Calculated properties

[HSE06] melt-quenched amorphous Ti33.33O66.67, gold interstitial (remark: this method failed its lab check; a learned potential made the glass; the carrier often lies away from the defect): standard deviation of the (+1/0) charge transition level above the VBM across sites = 0.09 eV, standard deviation of the (0/-1) charge transition level above the VBM across sites = 0.22 eV, standard deviation of the (+1/-1) charge transition level above the VBM across sites = 0.08 eV
[HSE06] amorphous Al3O3N, F on O's site (remark: this method failed its lab check in oxides; a learned potential made the glass): standard deviation of the (0/-1) charge transition level above the VBM across sites = 0.32 eV
[HSE06] amorphous SrTiO3, S on O's site (remark: this method failed its lab check; a learned potential made the glass): standard deviation of the (+2/+1) charge transition level above the VBM across sites = 0.32 eV, standard deviation of the (+1/0) charge transition level above the VBM across sites = 0.28 eV, standard deviation of the (0/-1) charge transition level above the VBM across sites = 0.14 eV, standard deviation of the (+2/0) charge transition level above the VBM across sites = 0.29 eV
[HSE06] melt-quenched amorphous La18.18Si18.18O63.64, ytterbium replacing lanthanum (remark: this method failed its lab check; a learned potential made the glass; the carrier often lies away from the defect): standard deviation of the (+1/0) charge transition level above the VBM across sites = 0.25 eV